cubic TiPdZn2 intermetallic in Fm-3m by MACE-MPA-0 (machine-learned potential) → conventional cell volume 236.7 Å³, number of formula units Z 4
hexagonal AlRbAsH in P63mc by HSE → volume of the unit cell (8 atoms) 186.5 Å³